Simulation summary

Task: estimate the r2SCAN with HSE06 band edges result for a S substitutional on F in ZnAu2F8 [#14] (4e site (0.44, 0.7, 0.28)).
Answer: emission width at 300 K (hole capture at charge -1) 0.54 eV

Task: estimate the r2SCAN with HSE06 band edges result for a Li substitutional on Mg in orthorhombic magnesium silicon nitride [#33] (remark: further charges may be stable).
Answer: emission width at 300 K (electron capture at charge 0) 0.63 eV

Task: estimate the DD-RSH-CAM result for interstitial Pt in 3C-SiC [F-43m] (remark: further charges may be stable).
Answer: emission width at 300 K (hole capture at charge 0) 0.38 eV

Task: estimate the r2SCAN with HSE06 band edges result for a Li substitutional on Sr in Sr5CaAl2O8F2 [#42] (Wyckoff 8d, x = 0.17, y = 0, z = 0.34) (remark: further charges may be stable).
Answer: emission width at 300 K (electron capture at charge 0) 0.74 eV